Computed values

Q: What does SevenNet-0+D3(BJ) (machine-learned potential) give for BaBi2O4 (space group R-3m, no. 166)?
A: The volume of the unit cell (hexagonal axes) is 433.8 Å³ and the number of atoms in the cell is 21.

Q: What does GGA-PBEsol give for PdPtAg2O4 (space group P2/m)?
A: The unit-cell volume (8 atoms) is 105.1 Å³ and the volume per atom is 13.14 Å³.

Q: What does GGA-PBE give for InGaAl2P4 (space group P-4m2, no. 115)?
A: The conventional cell volume is 177.2 Å³ and the number of formula units Z is 1.

Q: What does r²SCAN give for MoVN2 (space group Pmm2, no. 25)?
A: The volume of the unit cell (4 atoms) is 37.20 Å³.

Task: estimate the r²SCAN result for Li7O2N (space group P6_3/mmc, no. 194).
Answer: cell volume V 164.8 Å³ and number of formula units Z 2

Task: estimate the PET-OMAD-S (machine-learned potential) result for TeMoO6 (space group P4mm).
Answer: cell volume (Z = 1) 114.4 Å³ and volume per atom 14.30 Å³

Q: What does MACE-MPA-0 (machine-learned potential) give for Ce2CoIr3B4C2 (space group C222, no. 21)?
A: The unit-cell volume (Z = 2) is 295.5 Å³ and the volume per atom is 12.31 Å³.

Task: estimate the r²SCAN+U result for MgNi2Mn3O8 (space group Imm2).
Answer: volume of the unit cell 292.0 Å³ and number of formula units Z 2

Task: estimate the PET-OMat-S (machine-learned potential) result for Fe4Al3 (space group I4/mmm, no. 139).
Answer: unit-cell volume (Z = 2) 175.3 Å³ and volume per atom 12.52 Å³

Q: What does r²SCAN give for MgBeSiO4 (space group R3, no. 146)?
A: The unit-cell volume (hexagonal axes, 126 atoms) is 1317 Å³.

Q: What does LDA give for AlSe2 (space group P-1)?
A: The cell volume V (6 atoms) is 148.0 Å³.

Task: estimate the GGA-PBE result for CaInAs (space group P6_3/mmc, no. 194).
Answer: cell volume V 156.9 Å³ and number of formula units Z 2